Computed values

compound, symmetry, functional, result
Ni4IrPd3, I4/mmm, r²SCAN, C11 293 GPa; C12 146 GPa; C13 181 GPa; C33 256 GPa; C44 128 GPa; C66 83.6 GPa
C4H3CuI2N2, P21/c, r2SCAN+rVV10, layer exfoliation energy 23.6 meV/Å^2; exfoliation energy E_exf 53 meV/atom; monolayer ionization potential 4.95 eV